According to r2SCAN+rVV10, Tl5GaI6 (C2/m) has an energy above hull of 50 meV/atom, a cohesive energy of 2.59 eV/atom, a density of 6.30 g/cm³ and a formation energy with spin-orbit coupling of -0.557 eV/atom.
According to r2SCAN+D3(BJ), CO2 (Cmce) (at 0.5 GPa) has a lattice constant a of 5.263 Å, a density of 1.828 g/cm³ and a mean distance to the nearest neighbour of 1.160 Å. When CO2 (solid, Pa-3) at ambient pressure is measured, the density is 1.6 g/cm³.